Q: What does r²SCAN give for ZrWOs (Imma)?
A: The unit cell volume (Z = 4) is 211.3 Å³.

Task: estimate the rVV10 result for NbCdI4 (C2/m) (remark: doubtful: the cells may be in different spin or electronic states, so their differences needn't come from the stated change).
Answer: unit cell volume (Z = 2) 416.3 Å³

Task: estimate the LDA result for SrCuOS (Pm).
Answer: unit cell volume (Z = 2) 133.6 Å³

Q: What does r²SCAN give for LaCoRhGe2 (I-4m2)?
A: The unit cell volume (Z = 2) is 182.1 Å³.

Task: estimate the r²SCAN result for Zr2TiNS2 (P63/mmc).
Answer: unit cell volume (Z = 2) 180.0 Å³

Q: What does r²SCAN give for Ta5B6 (Cmmm)?
A: The unit cell volume (22 atoms) is 234.1 Å³ and the volume per atom is 10.64 Å³.

Task: estimate the PET-MAD-S 1.6 (machine-learned potential) result for In2S3 (C2/m).
Answer: unit cell volume 463.6 Å³ and number of atoms in the cell 20

Q: What does PET-OMat-S (machine-learned potential) give for KSnS2 (R-3m)?
A: The unit cell volume (hexagonal axes) is 313.8 Å³ and the number of atoms in the cell is 12.

Task: estimate the r²SCAN result for Ni2PdSi (P4/mmm).
Answer: unit cell volume (4 atoms) 46.80 Å³

Q: What does r²SCAN give for HfNi15Sn4 (P4/mmm)?
A: The unit cell volume (20 atoms) is 251.0 Å³.

Q: What does LDA give for MgCd4Se5 (I-4)?
A: The unit cell volume is 547.0 Å³ and the number of formula units Z is 2.

Task: estimate the GGA-PBE result for Na4SiGeS5O (Cm).
Answer: unit cell volume (24 atoms) 558.0 Å³ and volume per atom 23.25 Å³

Task: estimate the r²SCAN result for Li2ZnS2 (P3m1).
Answer: unit cell volume (Z = 1) 82.60 Å³

Q: What does r²SCAN give for CdIn3 (P63/mmc)?
A: The unit cell volume is 204.5 Å³, the number of atoms in the cell is 8 and the volume per atom is 25.56 Å³.

Task: estimate the r²SCAN result for Pd4Ge (P2/m).
Answer: unit cell volume (5 atoms) 79.00 Å³ and volume per atom 15.80 Å³

Task: estimate the r²SCAN result for ordered GaP0.5As0.5 (P4/mmm).
Answer: unit cell volume (4 atoms) 71.23 Å³